DFT results

## Zr₂TaTe₆ (space group C2/m)
r2SCAN+rVV10 results
conventional cell volume (18 atoms): 534.8 Å³

## W9Nb2 (space group C2/m)
r²SCAN results
unit cell volume (22 atoms): 357.8 Å³

## Pd4Ni2Sn2Ge (space group Pm)
optB88-vdW results
unit cell volume: 145.9 Å³
number of atoms in the cell: 9

## CoPd₃Cu₂Sn₆ (space group P3̄m1)
MACE-MPA-0 (machine-learned potential) results
cell volume (Z = 1): 236.0 Å³